With r2SCAN, we obtain for orthorhombic In$_{5}$P$_{3}$As$_{2}$ (Imm2) an effective mass of electrons of 0.04 m_0.

With r2SCAN, we obtain for SrBi2Sc2O7 (R32) (remark: without LO-TO splitting) a highest phonon wavenumber at q = 0 (without LO–TO splitting) of 780 cm^-1.